| Crystal | Space group | Theory | Result |
|---|---|---|---|
| Au2ZnSiS4 | I-4 | PET-MAD-S 1.6 (machine-learned potential) | conventional cell volume (16 atoms) 325.4 Å³ |
| Cd<sub>6</sub>S<sub>2</sub>SeTe<sub>3</sub> | P3m1, No. 156 | DFT-r2SCAN | conventional cell volume (Z = 1) 368.7 Å³ |